compound  symmetry  theory  result
ordered Hf₁.₅Zr₀.₅Pd  P4mm  r²SCAN  mean Bader charge on palladium atoms -1.51 e
natisite-type Li₂VSiO₅  -  r2SCAN+U  mean Bader charge on lithium atoms 0.91 e; mean Bader charge on vanadium atoms 2.16 e; mean Bader charge on silicon atoms 3.31 e; mean Bader charge on oxygen atoms -1.46 e
RaCdF₄  Cmc2₁  r²SCAN  mean Bader charge on radium atoms 1.78 e; mean Bader charge on cadmium atoms 1.48 e; mean Bader charge on fluorine atoms -0.82 e
Rb₃NaU₃Se₈  C2/m  r2SCAN+rVV10  mean Bader charge on rubidium atoms 0.80 e; mean Bader charge on sodium atoms 0.86 e; mean Bader charge on uranium atoms 1.98 e; mean Bader charge on selenium atoms -1.15 e
Pd₈AgZn₂  C2/m  r²SCAN  mean Bader charge on palladium atoms -0.16 e; mean Bader charge on silver atoms 0.14 e; mean Bader charge on zinc atoms 0.55 e
Sc₄Ni₃Ga  R3̄m  r²SCAN  mean Bader charge on scandium atoms 1.48 e; mean Bader charge on nickel atoms -1.52 e; mean Bader charge on gallium atoms -1.37 e
Cu3Ga3Te4Se2  C2  r2SCAN+rVV10  mean Bader charge on copper atoms 0.28 e; mean Bader charge on gallium atoms 0.80 e; mean Bader charge on tellurium atoms -0.44 e; mean Bader charge on selenium atoms -0.73 e
NiCuZnGa  F4̄3m  r²SCAN  mean Bader charge on nickel atoms -0.34 e; mean Bader charge on copper atoms -0.13 e; mean Bader charge on zinc atoms 0.25 e; mean Bader charge on gallium atoms 0.22 e
CsRbSiTeSeS  C2/m  r2SCAN+rVV10  mean Bader charge on cesium atoms 0.80 e; mean Bader charge on rubidium atoms 0.81 e; mean Bader charge on silicon atoms 2.06 e; mean Bader charge on tellurium atoms -0.92 e; mean Bader charge on selenium atoms -1.32 e; mean Bader charge on sulfur atoms -1.42 e
Sr₂NiPdAl₄  Amm2  r²SCAN  mean Bader charge on strontium atoms 1.32 e; mean Bader charge on nickel atoms -2.85 e; mean Bader charge on palladium atoms -2.92 e; mean Bader charge on aluminum atoms 0.78 e
V2RuN  P63/mmc  r²SCAN  mean Bader charge on vanadium atoms 1.29 e; mean Bader charge on ruthenium atoms -0.88 e; mean Bader charge on nitrogen atoms -1.71 e
Y₃Os₄Ge₁₃  Pm3̄n  r²SCAN  mean Bader charge on yttrium atoms 1.77 e; mean Bader charge on osmium atoms -1.04 e; mean Bader charge on germanium atoms -0.09 e
BiSb₄S₈  F4̄3m  r2SCAN+rVV10  mean Bader charge on bismuth atoms 1.32 e; mean Bader charge on antimony atoms 1.33 e; mean Bader charge on sulfur atoms -0.83 e
Ca₃Ir₂Si₃  Pnma  r²SCAN  mean Bader charge on calcium atoms 1.36 e; mean Bader charge on iridium atoms -2.19 e; mean Bader charge on silicon atoms 0.09 e
Pd₃Ag₂Ga  Cmmm  r²SCAN  mean Bader charge on palladium atoms -0.28 e; mean Bader charge on silver atoms 0.08 e; mean Bader charge on gallium atoms 0.67 e
V2Al3  P4/m  r²SCAN  mean Bader charge on vanadium atoms 0.11 e; mean Bader charge on aluminum atoms -0.07 e
delta-Ga  R3̄m  r²SCAN  mean Bader charge on gallium atoms 0.00 e
C₇H₆N₂O₈  C2  r2SCAN+rVV10  mean Bader charge on carbon atoms 0.46 e; mean Bader charge on hydrogen atoms 0.49 e; mean Bader charge on oxygen atoms -0.86 e; mean Bader charge on nitrogen atoms 0.35 e
Ti₂AsSe₂  R3̄m  r2SCAN+rVV10  mean Bader charge on titanium atoms 1.59 e; mean Bader charge on arsenic atoms -1.46 e; mean Bader charge on selenium atoms -0.86 e
Nb2AuB2  Cmmm  r²SCAN  mean Bader charge on niobium atoms 1.38 e; mean Bader charge on gold atoms -1.03 e; mean Bader charge on boron atoms -0.86 e
MnAlCm3S7  P63  r²SCAN  mean Bader charge on manganese atoms 1.21 e; mean Bader charge on aluminum atoms 2.35 e; mean net atomic charge of curium from Bader analysis 1.89 e; mean Bader charge on sulfur atoms -1.32 e
BaCa₅Zn₆  Cmmm  r²SCAN  mean Bader charge on barium atoms 0.96 e; mean Bader charge on calcium atoms 1.29 e; mean Bader charge on zinc atoms -1.24 e
Y₂Pd₄InGe₃  P4̄m2  r²SCAN  mean Bader charge on yttrium atoms 1.80 e; mean Bader charge on palladium atoms -0.87 e; mean Bader charge on indium atoms 0.39 e; mean Bader charge on germanium atoms -0.17 e
Pd₂MoO₆  P4₂/mnm  r²SCAN  mean Bader charge on palladium atoms 1.43 e; mean Bader charge on molybdenum atoms 2.72 e; mean Bader charge on oxygen atoms -0.93 e